First-principles data

Formula	Theory	Remark	Static permittivity of the film's bulk crystal along the normal	Electronic permittivity of the film's bulk crystal along the normal
tetragonal MoO<sub>2</sub>(100) with an YScO<sub>3</sub>(110) overlayer	r2SCAN+rVV10	this method missed its lab check	24.8	4.36